Calculated properties

Calculations on Y₄Sc (#87) with PET-MAD-S 1.6 (machine-learned potential) yield a lowest zone-centre optic mode frequency (negative when imaginary) of 84.99 cm^-1. Calculations on Ca₂Au₃Al (#8) with r2SCAN yield an enthalpy of formation of -0.76 eV atom⁻¹.